Simulation summary

Within r2SCAN, ScMo₃B₄ (Amm2, No. 38) is found to have a scandium electric field gradient (Vzz) of 0.99 ×10²¹ V/m², an asymmetry parameter of the electric field gradient at Sc of 0.20, an absolute value of eQV_zz/h at the scandium nucleus of 5.27 MHz and a highest NQR transition frequency for Sc of 1.13 MHz.

Within r2SCAN, Sr₂Ca₆RhAu (Fm3̄m, No. 225) is found to have a gold electric field gradient (Vzz) of 0.00 ×10²¹ V/m².

Within r2SCAN+rVV10, Na₂SrI₂Br₂ (C2/m, No. 12) is found to have a sodium electric field gradient (Vzz) of -0.29 ×10²¹ V/m², an asymmetry parameter of the electric field gradient at Na of 0.36, an absolute value of eQV_zz/h at the sodium nucleus of 0.731 MHz, a highest NQR transition frequency for Na of 0.373 MHz, a strontium electric field gradient (Vzz) of -3.07 ×10²¹ V/m² and an asymmetry parameter of the electric field gradient at Sr of 0.43.

Tl₂TiBr₅Cl (I4mm, No. 107) was studied in r2SCAN+rVV10, where its thallium electric field gradient (Vzz) equals 2.32 ×10²¹ V/m², its asymmetry parameter of the electric field gradient at Tl equals 0.18, its titanium electric field gradient (Vzz) equals -1.79 ×10²¹ V/m², its asymmetry parameter of the electric field gradient at Ti equals 0.00, its absolute value of eQV_zz/h at the titanium nucleus equals 10.7 MHz and its highest NQR transition frequency for Ti equals 2.29 MHz.

C8H4N4O2Pb (C2221) was studied in r2SCAN+rVV10, where its lead electric field gradient (Vzz) equals 25.4 ×10²¹ V/m², its asymmetry parameter of the electric field gradient at Pb equals 0.65, its oxygen electric field gradient (Vzz) equals 9.75 ×10²¹ V/m², its asymmetry parameter of the electric field gradient at O equals 0.92, its absolute value of eQV_zz/h at the oxygen nucleus equals 6.04 MHz and its highest NQR transition frequency for O equals 1.62 MHz.

Within r2SCAN, EuSn3 (Pm-3m) is found to have a tin electric field gradient (Vzz) of 14.9 ×10²¹ V/m² and an asymmetry parameter of the electric field gradient at Sn of 0.06.

Within r2SCAN, TiAl₃C₃ (P6₃/mmc, No. 194) is found to have a titanium electric field gradient (Vzz) of -1.00 ×10²¹ V/m², an asymmetry parameter of the electric field gradient at Ti of 0.00, an absolute value of eQV_zz/h at the titanium nucleus of 5.96 MHz and a highest NQR transition frequency for Ti of 1.28 MHz.

Within r2SCAN+rVV10, Gd₂TeS₂ (P3̄m1, No. 164) is found to have a sulfur electric field gradient (Vzz) of -0.84 ×10²¹ V/m², an asymmetry parameter of the electric field gradient at S of 0.03, an absolute value of eQV_zz/h at the sulfur nucleus of 1.42 MHz and a highest NQR transition frequency for S of 0.708 MHz.

Within r2SCAN+U, FePO₄·H₂O (C2/c, No. 15) is found to have a phosphorus electric field gradient (Vzz) of -0.99 ×10²¹ V/m² and an asymmetry parameter of the electric field gradient at P of 0.69.

Y₂Pt₂In (P4/mbm, No. 127) was studied in r2SCAN, where its yttrium electric field gradient (Vzz) equals 6.06 ×10²¹ V/m², its asymmetry parameter of the electric field gradient at Y equals 0.18, its indium electric field gradient (Vzz) equals 7.69 ×10²¹ V/m², its asymmetry parameter of the electric field gradient at In equals 0.00, its absolute value of eQV_zz/h at the indium nucleus equals 144 MHz and its highest NQR transition frequency for In equals 23.9 MHz.

Ba4NiRe2O12 (R-3m) was studied in r2SCAN+U, where its nickel electric field gradient (Vzz) equals -0.086 ×10²¹ V/m², its asymmetry parameter of the electric field gradient at Ni equals 0.00, its absolute value of eQV_zz/h at the nickel nucleus equals 0.336 MHz, its highest NQR transition frequency for Ni equals 0.168 MHz, its rhenium electric field gradient (Vzz) equals 3.94 ×10²¹ V/m² and its asymmetry parameter of the electric field gradient at Re equals 0.00.

TiFe₂B₄ (Immm, No. 71) was studied in r2SCAN, where its titanium electric field gradient (Vzz) equals -1.96 ×10²¹ V/m², its asymmetry parameter of the electric field gradient at Ti equals 0.32, its absolute value of eQV_zz/h at the titanium nucleus equals 11.7 MHz, its highest NQR transition frequency for Ti equals 2.48 MHz, its iron electric field gradient (Vzz) equals -4.17 ×10²¹ V/m² and its asymmetry parameter of the electric field gradient at Fe equals 0.45.

Within r2SCAN+rVV10, CrTaS4 (P2/m) is found to have a chromium electric field gradient (Vzz) of 2.52 ×10²¹ V/m², an asymmetry parameter of the electric field gradient at Cr of 0.68, an absolute value of eQV_zz/h at the chromium nucleus of 9.13 MHz, a highest NQR transition frequency for Cr of 4.91 MHz, a tantalum electric field gradient (Vzz) of -13.6 ×10²¹ V/m² and an asymmetry parameter of the electric field gradient at Ta of 0.88.

Zr₃Fe₂Cu₂P₄ (P3̄m1, No. 164) was studied in r2SCAN, where its iron electric field gradient (Vzz) equals -1.69 ×10²¹ V/m², its asymmetry parameter of the electric field gradient at Fe equals 0.85, its copper electric field gradient (Vzz) equals -0.59 ×10²¹ V/m², its asymmetry parameter of the electric field gradient at Cu equals 0.08, its absolute value of eQV_zz/h at the copper nucleus equals 3.16 MHz and its highest NQR transition frequency for Cu equals 1.58 MHz.

Y₃Ni₇Al₂ (R3̄m, No. 166) was studied in r2SCAN, where its aluminum electric field gradient (Vzz) equals -2.28 ×10²¹ V/m², its asymmetry parameter of the electric field gradient at Al equals 0.00, its absolute value of eQV_zz/h at the aluminum nucleus equals 8.09 MHz and its highest NQR transition frequency for Al equals 2.43 MHz.

Within r2SCAN, ZrIrPdGa (I4̄m2, No. 119) is found to have a zirconium electric field gradient (Vzz) of -2.09 ×10²¹ V/m², an asymmetry parameter of the electric field gradient at Zr of 0.00, an absolute value of eQV_zz/h at the zirconium nucleus of 8.89 MHz, a highest NQR transition frequency for Zr of 2.67 MHz and an asymmetry parameter of the electric field gradient at Pd of 0.00.